DFT results

1. C4H6O2N2 in P21/c: r2SCAN+rVV10 electron effective mass m* 2.60 m_e
2. Li3As in P63/mmc: DFT (r2SCAN) electron effective mass m* 0.31 m_e
3. PbAcO2F in P21/m: DFT (r2SCAN) electron effective mass m* 0.82 m_e
4. KNaZn3O4 in Cm, +2.25% biaxial strain in the (001) plane: DFT (r2SCAN) electron effective mass m* 0.29 m_e
5. CB4Cl6O in R3m, at 0.5 GPa: rVV10 (remark: doubtful) electron effective mass m* 1.99 m_e
6. NaEuCr2O8 in I-4: DFT (r2SCAN) electron effective mass m* 46.00 m_e
7. HfZrS2Se2 in Pm, sheet, 1 layer: HSE06+D3(BJ) (remark: doubtful) electron effective mass m* 0.44 m_e
8. Rb4NaTl3Br8 in R-3m: r2SCAN+rVV10 electron effective mass m* 0.53 m_e
9. CsOsWO6 in Imma: DFT (r2SCAN) electron effective mass m* 0.79 m_e
10. ZrPbO4 in I-4m2: DFT (PBEsol) electron effective mass m* 0.53 m_e
11. Y2SiCrO8 in I-4: hybrid DFT (HSE06) electron effective mass m* 2.09 m_e
12. Ag3IO6 in C2/m: DFT (r2SCAN) electron effective mass m* 1.60 m_e
13. NdPmO2S in P3m1: DFT (r2SCAN) electron effective mass m* 0.66 m_e
14. SrBa2Te3 in P-3m1, on the lattice of SrPb2Te3: optB88-vdW electron effective mass m* 0.32 m_e
15. MgHg2ZnTe4 in P-4m2: mBJ electron effective mass m* 0.12 m_e
16. Na2NiPuO6 in P21/c: r2SCAN+U electron effective mass m* 7.00 m_e